First-principles data

[PBE (216 sites) and PyCCE] 3C-SiC:SV⁰ (back atom: Ge) at [¹³C] = 0.52% and [²⁹Si] = 1.2%: number of nuclear memories per center = 0.193, spin dephasing time T2* = 3.54 µs, spin-echo coherence time = 3.51 ms